First-principles data

1. BaLa(BO3)2 (C2/c): r²SCAN elastic modulus c11 96.1 GPa, elastic modulus c12 82.9 GPa, elastic modulus c13 51.9 GPa, elastic modulus c22 123 GPa, elastic modulus c23 30.8 GPa, elastic modulus c33 121 GPa
2. As1 Fr2 Sb2 (Fmmm, No. 69): MN12-SX theoretical electronic band gap 0.59 eV
3. As1 Br2 Hf2 N4 Zr2 (R-3m, No. 166): r2SCAN+D4 mean atomic volume 17.1 Å3/atom
4. Y2ScCu6 (P6/mmm): r²SCAN λ at the reflectance dip 480 nm, reflectance R(λ_dip) 40 %
5. F1 H3 La4 Se2 Te2 (Cm, No. 8): GGA-PBEsol incompressibility 75 GPa
6. La-Au compound LaAu (Cmcm, No. 63): r²SCAN modulus of rigidity 17.8 GPa, tensile modulus 49.3 GPa, Poisson's coefficient ν 0.38, volumetric mass density 10.1 g cm⁻³, bulk modulus 70.2 GPa, A_U 1.9
7. Sc2Fe3Ga (R-3m): r²SCAN d_NN(Fe–Fe) 2.52 Å, minimum iron–gallium bond distance d_min 2.53 Å, minimum scandium–iron bond distance d_min 2.95 Å
8. chalcopyrite MgSnP2, antisite Mg on the Sn sublattice: r2SCAN with HSE06 band edges (remark: further charges may be stable) N_unpaired (q = -1) 1, N_unpaired (q = -2) 0.00
9. Ta2NbRh3 (P4/mmm): r²SCAN reflectivity at 450 nm 59 %, reflectivity at 550 nm 61 %, reflectivity at 633 nm 56 %, reflectivity at 650 nm 55 %
10. Th-Os-Bi compound Th4OsBi3 (P2/c, No. 13), (011) facet: r2SCAN+rVV10 surface formation energy 1.03 J/m2
11. manganese titanium telluride Mn2TiTe4 (C2/m, No. 12): r²SCAN elastic modulus c46 0.4 GPa
12. Ag1 Cr1 S2 Se2 Sn1 (Imm2, No. 44): r²SCAN incompressibility 70 GPa
13. zirconium ruthenium silicide Zr3Ru5Si2 (P4/mbm, No. 127): r²SCAN interband ε_2 at 3 eV 22, interband ε_2 at 5 eV 15
14. potassium indium vanadium fluoride K2InVF6 (P-1, No. 2): r2SCAN+U m_e* 19.00 m₀
15. Ba2TlAlO5 (Imma): MACE-MPA-0 (machine-learned potential) wavenumber of the lowest-lying optical phonon at the Brillouin zone centre (negative if imaginary) -68.73 cm^-1
16. Ruddlesden-Popper K3Zn2F7, In-on-Zn substitution: r2SCAN with HSE06 band edges ε(1+/1-) − E_v 5.12 eV, E_c − ε(1+/1-) 1.51 eV
17. SrBi(BF4)F6 (P21/c): r²SCAN m_h* (∥ c) 31 m₀
18. Gd-Zn-Tl compound GdZnTl (P63/mmc, No. 194), (10-11) facet, terminated by a half-occupied layer of Gd over Zn: r²SCAN scalar surface stress ½ Tr f (positive if tensile) 0.7 N/m
19. K2 O4 P1 Tl1 (Imm2, No. 44): MACE-MPA-0 (machine-learned potential) wavenumber of the lowest-lying optical phonon at the Brillouin zone centre (negative if imaginary) 37.58 cm^-1
20. C16H24Cl2N2O4 (P-1): r2SCAN+rVV10 m_e* 20.00 m₀
21. beta-beryllium dihydroxide: r²SCAN wavenumber of the most intense Raman band 3489 cm^-1, area percentage of the strongest Raman peak 53, Raman efficiency of the strongest peak 110 ×10⁻⁹ per cm per sr, sum of the scattering efficiencies of all Raman lines 210 ×10⁻⁹ per cm per sr, Tr(ε_∞)/3 2.41
22. yttrium bismuth selenide Y3BiSe2 (P-3m1, No. 164): HSE06 theoretical electronic band gap 0.00 eV
23. gadolinium nickel boride Gd3Ni13B2 (P6/mmm, No. 191): r²SCAN minimum nickel–boron bond distance d_min 2.03 Å, d_NN(Ni–Ni) 2.41 Å, minimum gadolinium–boron bond distance d_min 2.85 Å, minimum gadolinium–nickel bond distance d_min 2.85 Å
24. Zr3CoIn (C2/m): r²SCAN EFG V_zz (Co) 6.40 ×10²¹ V/m², EFG asymmetry parameter η at the Co site 0.35, absolute value of the nuclear quadrupole coupling constant of cobalt 65.0 MHz, highest ν_NQR(Co) 13.8 MHz, EFG V_zz (In) -13.9 ×10²¹ V/m², EFG asymmetry parameter η at the In site 0.27